Simulation summary

DFT-HSE06 run on Ga2AlAs3 (Cmc2_1, no. 36), uniaxial strain ∥ [100]: -0.5% finished: cell parameter a = 3.985 Å, cell length b = 20.82 Å, c lattice constant = 6.592 Å, crystal density = 4.751 g cm⁻³, average nearest-neighbor distance = 2.450 Å, shortest bond length from As to its first coordination sphere = 2.447 Å
r2SCAN+rVV10 run on La6As5Se (C2/m, no. 12), (131) face, La6As5Se termination above La6As5Se finished: average surface stress (fxx + fyy)/2 (positive in tension) = 1.0 N/m
DFT-r2SCAN run on Rb2Ti2O5 (C2/m, no. 12) finished: mean Bader atomic volume of rubidium = 25.4 Å³, mean Bader atomic volume of titanium = 7.8 Å³, mean Bader atomic volume of oxygen = 16.5 Å³
DFT-PBEsol run on NaRhF6 (R-3) finished: cell volume per atom = 13.4 Å³ per atom
DFT-r2SCAN run on Ni8Ga (I4/mmm, no. 139) finished: calculated band gap = 0.00 eV
PET-OMat-S (machine-learned potential) run on CoCu2Sn2 (P-6m2, no. 187) finished: lowest zone-centre optic mode frequency (negative when imaginary) = 100.4 cm-1
DFT-r2SCAN run on Ca2MgCu (Cmcm, no. 63) finished: zz component of the Ca electric-field-gradient tensor in its principal axis system = 0.87 ×10²¹ V/m², quadrupole asymmetry parameter for calcium = 0.00, modulus of the calcium nuclear quadrupole coupling e²Qq/h = 0.862 MHz, highest Ca NQR frequency = 0.185 MHz, zz component of the Mg electric-field-gradient tensor in its principal axis system = 0.37 ×10²¹ V/m², quadrupole asymmetry parameter for magnesium = 0.82
DFT-r2SCAN run on SrMn2Sb2 (P-3m1, no. 164), +2% (0001) biaxial strain (remark: not the ground state; doubtful: it relaxed to a cell whose proportions differ from the given one's by over 8%) finished: cell volume per atom = 29.9 Å³ per atom
DFT (LDA) run on Au8In2Ge (Immm, no. 71), (001) face, 11.8 Å slab (remark: doubtful) finished: D(E) averaged from about 0.2 eV below to about 0.2 eV above EF = 0.395 states/eV per atom
DFT-r2SCAN run on ZnFeGaO4 (Imma, no. 74) finished: compression modulus = 190 GPa
DFT-r2SCAN run on Sr4TiOsO8 (Cmmm, no. 65) finished: density of states at the Fermi energy including spin-orbit interaction = 0.14 per eV per atom
DFT-HSE06 run on Ce2IrPtSi2 (Imm2, no. 44), periodic 1/1 multilayer finished: calculated band gap = 0.00 eV
DFT (LDA) run on Mn5Fe (Amm2, no. 38) (remark: doubtful: it includes the strain energy of another functional's geometry) finished: ΔHf = -0.07 eV per atom
r2SCAN+rVV10 with HSE06 band edges run on SiH/HfNBr bilayer (remark: this method failed a lab check: barrier for holes) finished: ΔEv (HfNBr relative to SiH) = -1.440 eV
DFT-r2SCAN run on ordered MgSe0.8S0.2 (Immm, no. 71) finished: ΔE_hull = 17 meV atom⁻¹, atomization energy per atom = 3.66 eV per atom, crystal density = 3.92 g cm⁻³
DFT-HSE06 run on CsNb4Cl11 (Pmma, no. 51) finished: calculated band gap = 1.31 eV
DFT-r2SCAN run on KMgH2F (P4/mmm, no. 123) finished: zz component of the K electric-field-gradient tensor in its principal axis system = 0.197 ×10²¹ V/m², quadrupole asymmetry parameter for potassium = 0.00, modulus of the potassium nuclear quadrupole coupling e²Qq/h = 0.288 MHz, highest K NQR frequency = 0.144 MHz, zz component of the Mg electric-field-gradient tensor in its principal axis system = 0.063 ×10²¹ V/m², quadrupole asymmetry parameter for magnesium = 0.00
DFT-r2SCAN run on Sc5Pt4Sn (P4/mmm, no. 123), Sn-119 Moessbauer spectrometry finished: Sn isomer shift relative to CaSnO3 or SnO2 = 2.03 mm/s, Sn quadrupole splitting = 1.41 mm/s, zz component of the Sn electric-field-gradient tensor in its principal axis system = -17.0 ×10²¹ V/m², quadrupole asymmetry parameter for tin = 0.00
DFT-r2SCAN run on MgCuGa (Pnma) finished: hyperbolic spectral bandwidth Δ(ħω) = 0.00 eV, average interband ε₂ between 800 and 2500 nm = 54
DFT-r2SCAN run on CaSn(SO4)3 (R3c) finished: band gap pressure coefficient = 208 meV/GPa, calculated band gap volume deformation potential = -13.0 eV, calculated rate of change of the minimum vertical gap with the natural logarithm of volume = -13.0 eV, B = 62.2 GPa
DFT-r2SCAN run on Mg2Sc3CrS8 (R-3m, no. 166) finished: CBM effective mass = 1.50 m_0
r2SCAN+rVV10 run on Rb6SeI2Cl2 (C2/m, no. 12) finished: zz component of the Se electric-field-gradient tensor in its principal axis system = 3.16 ×10²¹ V/m², quadrupole asymmetry parameter for selenium = 0.28, zz component of the I electric-field-gradient tensor in its principal axis system = -0.62 ×10²¹ V/m², quadrupole asymmetry parameter for iodine = 0.72, modulus of the iodine nuclear quadrupole coupling e²Qq/h = 10.3 MHz, highest I NQR frequency = 2.86 MHz
r2SCAN+rVV10 run on glassy Al35.4Mg5.8O58.8 (remark: a learned potential made the glass) finished: Cahill-Pohl lower limit to the thermal conductivity at room temperature = 1.4 W m⁻¹ K⁻¹, high-temperature amorphous limit of thermal conductivity (Cahill–Pohl) = 1.9 W m⁻¹ K⁻¹, longitudinal sound velocity vl = 7.86 km s⁻¹, S-wave velocity = 4.33 km s⁻¹
r2SCAN+rVV10 with HSE06 band edges run on Fm-3m CaSe(100) on F-43m InP(100) finished: ΔEv (CaSe relative to InP) = -0.90 eV, ΔEc (CaSe relative to InP) = 0.57 eV